Computed values

FeNi3 (space group No. 139) was studied in SevenNet-l3i5 (machine-learned potential), where its unit-cell volume equals 176.1 Å³ and its number of atoms in the cell equals 16. Within EAM (force field), Pt7Au2 (space group P-31m) is found to have a unit-cell volume (Z = 1) of 139.2 Å³ and a volume per atom of 15.47 Å³. HfCoNiSi2 (space group No. 67) was studied in PBEsol, where its unit-cell volume equals 261.7 Å³ and its number of atoms in the cell equals 20. Within r2SCAN, LiScCu4 (space group No. 216) is found to have a unit-cell volume of 331.8 Å³ and a number of formula units Z of 4. NaCa2Hf5Al6C10 (space group P-3m1) was studied in r2SCAN, where its unit-cell volume (24 atoms) equals 334.3 Å³. Within HSEsol, Pb5Ge3O11 (lead germanate) (space group No. 143) is found to have a unit-cell volume (Z = 3) of 961.0 Å³ and a volume per atom of 16.86 Å³. ReTe2 (rhenium ditelluride) (space group No. 205) was studied in PBEsol, where its unit-cell volume equals 274.2 Å³ and its number of formula units Z equals 4. germanium-IV was studied in PET-MAD-S 1.6 (machine-learned potential), where its unit-cell volume (16 atoms) equals 339.3 Å³. Within PET-OMat-S+D3(BJ) (machine-learned potential), PbCd2SeTe2 (space group No. 8) is found to have a unit-cell volume of 431.2 Å³ and a number of formula units Z of 2. Within r²SCAN+rVV10, C19H13N (space group No. 15) is found to have a unit-cell volume (Z = 4) of 1206 Å³. CuPt (space group No. 51) was studied in PBEsol, where its unit-cell volume equals 53.01 Å³ and its number of atoms in the cell equals 4. Within r2SCAN, Pd13Cu2 (space group No. 2) is found to have a unit-cell volume of 218.2 Å³ and a number of formula units Z of 1.